First-principles data

Task: estimate the r2SCAN result for Co6Si2B in P-62m.
Answer: cell volume V 90.36 Å³ and number of formula units Z 1

Q: What does HSE06 give for intermetallic Sc₂Ru₃Ir in R3̄m, #166?
A: The unit-cell volume (hexagonal axes, 18 atoms) is 289.3 Å³.